DFT results

compound, space group, functional, vibrational frequency with the highest IR intensity [cm⁻¹], integrated molar absorption coefficient of the strongest IR band [km/mol], combined IR intensity of all vibrational modes [km/mol], highest polar LO phonon frequency [cm⁻¹]
Ga₂TeSe₄, I4/m, r2SCAN+rVV10 and r2SCAN, 120, 832, 2028, 269
BaYAgTe₃, P2₁/m, r2SCAN+rVV10 and r2SCAN, 133, 381, 1097, 190
YScW2N6, C2/c, r²SCAN, 730, 5224, 18634, 1054
Zn3(AsO4)2, P21/c, r²SCAN, 830, 1347, 6649, 914
Rb₂Pb(SeO₄)₂, R3̄m, r²SCAN, 824, 2679, 5287, 928
Sr(HSeO3)2, P-1, r2SCAN+rVV10 and r2SCAN, 3282, 2053, 8056, 3318
AgPO₄, C2/c, r²SCAN, 950, 2047, 6185, 1095
CrGeNbO₆, P4₂nm, r2SCAN+U and HSE06, 422, 2782, 11668, 823
phosgenite-type Pb₂(CO₃)Br₂, -, r²SCAN, 1500, 2871, 5983, 1564
Ir₂Se₃, R3̄c, r²SCAN, 262, 206, 371, 268
NdZnSbO, P4/nmm, r²SCAN, 322, 1588, 3317, 506
CrV2MoO6, R3, r2SCAN+U and HSE06, 477, 4456, 9532, 701
Ti(SeO₃)₂, P2₁/c, r²SCAN, 626, 2293, 13930, 913
high-temperature monoclinic BiPO₄, -, r²SCAN, 957, 1404, 6016, 1164
LaSbO4, P21/c, r²SCAN, 428, 863, 4672, 718
AgAu3S2, R-3m, r2SCAN+rVV10 and r2SCAN, 341, 120, 193, 395